Computed values

At the HSE06 hybrid DFT level, Cu2Se in Pn-3m shows a unit cell volume (Z = 2) of 144.2 Å³.